GGA-PBEsol predicts that Ti2NbTa3N6 (R3) has a cell volume (hexagonal axes, 36 atoms) of 370.8 Å³.

GGA-PBE gives V2MoB6 (#191) a cell volume (9 atoms) of 73.44 Å³ and a volume per atom of 8.160 Å³.

r²SCAN gives Ta2O5 (Pbam) a volume of the conventional unit cell (Z = 2) of 242.0 Å³.

r²SCAN predicts that CuBe2BS4 (I-42m) has a cell volume V of 227.8 Å³ and a number of formula units Z of 2.